Simulation summary

DFT-PBEsol run on Co2Ir7Ag2Cu [Pm] (remark: another spin order may be lower) finished: net moment = 4.04 μB/formula unit
DFT-HSE06 run on A-type Sc2O3 finished: magnetic moment per formula unit = 0.00 μB
PBEsol+SOC run on CaCo2P2 [I4/mmm] finished: magnetic moment per formula unit = 1.07 μB
DFT-r2SCAN run on CoAl5 [I4/mcm] finished: magnetic moment = 0.00 μB/formula unit
DFT-r2SCAN run on YMn2Ge2 [I4/mmm] (remark: other calculations of this phase find no net moment) finished: net moment = 7.46 μB/formula unit
r2SCAN+rVV10 run on PNO5 [Cc] finished: net magnetic moment = 0.00 μB per formula unit
WC run on Fe3Ag [Pm-3m] finished: magnetic moment = 7.48 μB/formula unit
r2SCAN+rVV10 run on NiMnO2(OH)2 [P-3m1] (remark: the magnetic order is undecided) finished: magnetic moment = 0.3 μB per formula unit
DFT-r2SCAN run on Y2CoGe4 [Amm2] finished: total magnetic moment = 0.00 μB/formula unit
DFT-PBE run on IrSe2 [Pa-3] finished: net moment per formula unit = 0.00 μB
PBE0 run on CeRhIn5 [P4/mmm] finished: total magnetic moment = 1.03 μB per formula unit
DFT-r2SCAN run on TbWB4 [Pbam] (remark: 4f moments left out) finished: total magnetic moment per formula unit = 0.00 μB
DFT-r2SCAN run on VFe2Ni [P4/mmm] finished: total spin moment = 2.82 μB per formula unit
r2SCANh run on AgZnF5 [C2/c] finished: total magnetic moment per formula unit = 0.00 μ_B
r2SCANh run on Ac2ThN2H4 [I-4m2] finished: net moment per formula unit = 0.00 μB
B3LYP run on Ca15Sn16OsO48 [R3] finished: magnetic moment = 0.00 μB per formula unit
r2SCAN+U run on Ba16Co15MnO48 [P-1] (remark: the magnetic order is undecided) finished: net magnetic moment = 0.00 μB/formula unit
DFT-PBEsol run on LiCu2VS4 [P-42m] finished: magnetic moment = 0.00 μB per formula unit
DFT (LDA) run on Co3N [P-6m2] (remark: another spin order may be lower) finished: total magnetic moment per formula unit = 3.36 μB
DFT-r2SCAN run on ScIn3O3 [P-31m] finished: total magnetic moment = 0.00 μB/formula unit
DFT-r2SCAN run on Tl3NbO4 [Imm2] finished: magnetic moment = 0.00 μB per formula unit
r2SCAN+U+rVV10 run on FeAl2Cl8 [C2/m] finished: total magnetic moment = 0.00 μB/formula unit
DFT-r2SCAN run on Ca3ZnO [Pm-3m] finished: net moment = 0.00 μB/formula unit
DFT-r2SCAN run on Rb2NaGdCl6 [P21/c] (remark: the magnetic order is undecided) finished: total moment μ_tot = 7.0 μB per formula unit
r2SCAN+rVV10 run on PbHg3In2Te8 [P-4] finished: total spin moment = 0.00 μB per formula unit
vdW-DF-cx run on Rb2La2S3 [R-3m] finished: total spin moment per formula unit = 0.00 μB
PBEsol+SOC run on MnNiPdSe6 [P312] (remark: not the ground state) finished: total spin moment = 2.81 μB/formula unit
DFT-HSE06 run on SrIr2O6 [P-31m] (remark: other calculations of this phase find no net moment) finished: net moment per formula unit = 4.00 μB
DFT-r2SCAN run on SrVZnF6 [P312] finished: magnetic moment = 3.00 μB per formula unit
DFT-r2SCAN run on Na2MnGeO4 [Pc] finished: total spin moment per formula unit = 0.00 μB
r2SCAN+D4 run on (C2H8N)2(Br2)Br2 [C2/m] finished: net moment per formula unit = 0.00 μB
DFT-PBE run on Zr3Ta2ReSi3 [P4/nmm] finished: total spin moment = 0.00 μB per formula unit